DFT results

Calculations on Fe3C (R-3c) with r2SCAN meta-GGA yield a ΔE_hull of 157 meV/atom, an E_coh of 5.25 eV atom⁻¹, a density of states at the Fermi energy of 0.47 per eV per atom, an unrenormalised electronic heat capacity coefficient of 4.44 mJ/(mol K²) and a density of 7.33 g/cc. In experiments on Fe3C (Pnma), the Sommerfeld coefficient is 6.24 mJ/(mol K²). In experiments on Fe3C (cementite, Pnma), the density is 7.66 g/cm³. With r2SCAN meta-GGA, we obtain for Heusler Ru2MnSi (Fm-3m) a CV at 50 K of 12.0 J/(mol K), a CV at 100 K of 45.2 J/(mol K), a CV at 200 K of 78.8 J/(mol K), a CV at 298 K of 89.2 J/(mol K), a CV at 600 K of 97.2 J/(mol K) and a CV at 1000 K of 98.8 J/(mol K). Calculations on orthorhombic InMgSc2 (Pmmm) with r2SCAN meta-GGA yield a ΔE_hull of 43 meV/atom, an E_coh of 3.36 eV atom⁻¹, a density of states at the Fermi energy of 0.74 per eV per atom, an unrenormalised electronic heat capacity coefficient of 7.00 mJ/(mol K²) and a density of 4.19 g/cc. With harmonic phonons (r2SCAN+U, with PBEsol+U's Born charges), we obtain for monoclinic Ag2MnNiO4 (P2/c) a first phononic bandgap edge ratio f_upper/f_lower from r2SCAN+U (1 when there is no gap) of 1, a zero-point energy (r2SCAN+U) of 62.1 meV/atom, a phonon entropy at 298 K calculated with r²SCAN+U of 169.6 J/(mol K) and a harmonic lattice specific heat at T = 298 K at the r²SCAN+U level of 156.8 J/(mol K).